Computed values

formula, space group, functional, remark, enthalpy of mixing ΔH_mix from the Pm-3m end members RhIn and LaIn [meV per atom]
In4 La1 Rh3, "Im-3m, No. 229", SevenNet-l3i5 (machine-learned potential), doubtful: the cell and its end members may not have kept one structure, 342.4